Computed values

Within r2SCAN meta-GGA, NbSc2BiO8 (Cmmm, #65) is found to have a Bi-site V_zz of -33.9 ×10²¹ V/m², an EFG asymmetry (Bi) of 0.59, an unsigned quadrupole coupling constant (QCC) of Bi of 346 MHz, a highest NQR transition frequency for Bi of 56.0 MHz, a Sc-site V_zz of -2.35 ×10²¹ V/m² and an EFG asymmetry (Sc) of 0.14.
Within r2SCAN+U, RaFe2(PO4)2 (P-1) is found to have a Ra-site V_zz of 25.8 ×10²¹ V/m², an EFG asymmetry (Ra) of 0.05, a Fe-site V_zz of 19.3 ×10²¹ V/m², an EFG asymmetry (Fe) of 0.04, a P-site V_zz of -2.52 ×10²¹ V/m² and an EFG asymmetry (P) of 0.27.
Within r2SCAN+rVV10, C6H5CuOS (P212121, #19) is found to have a Cu-site V_zz of 11.5 ×10²¹ V/m², an EFG asymmetry (Cu) of 0.10, an unsigned quadrupole coupling constant (QCC) of Cu of 61.4 MHz, a highest NQR transition frequency for Cu of 30.7 MHz, an O-site V_zz of -14.8 ×10²¹ V/m² and an EFG asymmetry (O) of 1.
Pt2NiCr (I4/mmm, #139) was studied in r2SCAN meta-GGA, where its Cr-site V_zz equals 1.57 ×10²¹ V/m², its unsigned quadrupole coupling constant (QCC) of Cr equals 5.71 MHz and its highest NQR transition frequency for Cr equals 2.85 MHz.
Within r2SCAN meta-GGA, GaLi3N2 (Ia-3, #206) is found to have a Li-site V_zz of 0.073 ×10²¹ V/m², an EFG asymmetry (Li) of 0.54, an unsigned quadrupole coupling constant (QCC) of Li of 0.071 MHz, a highest NQR transition frequency for Li of 0.037 MHz, a Ga-site V_zz of 0.39 ×10²¹ V/m² and an EFG asymmetry (Ga) of 0.00.
AlInAs2 (R3m, #160) was studied in r2SCAN+rVV10, where its In-site V_zz equals 0.66 ×10²¹ V/m², its EFG asymmetry (In) equals 0.00, its unsigned quadrupole coupling constant (QCC) of In equals 12.3 MHz, its highest NQR transition frequency for In equals 2.05 MHz, its Al-site V_zz equals -0.27 ×10²¹ V/m² and its EFG asymmetry (Al) equals 0.00.
Within r2SCAN meta-GGA, TbB2C2 (P4/mbm, #127) is found to have a B-site V_zz of 1.48 ×10²¹ V/m², an EFG asymmetry (B) of 0.24, an unsigned quadrupole coupling constant (QCC) of B of 1.45 MHz, a highest NQR transition frequency for B of 0.733 MHz, a C-site V_zz of 1.89 ×10²¹ V/m² and an EFG asymmetry (C) of 0.18.
Within r2SCAN meta-GGA, Sc3Mg3PdPt2 (P-62m) is found to have a Sc-site V_zz of 2.10 ×10²¹ V/m², an EFG asymmetry (Sc) of 0.28, an unsigned quadrupole coupling constant (QCC) of Sc of 11.2 MHz, a highest NQR transition frequency for Sc of 2.38 MHz, a Mg-site V_zz of -0.42 ×10²¹ V/m² and an EFG asymmetry (Mg) of 0.23.